Computed values

| compound | symmetry | theory | conventional cell volume [Å³] | number of formula units Z |
|---|---|---|---|---|
| SiSe2 | Pa-3 | HSE06+D3(BJ) | 216.6 | 4 |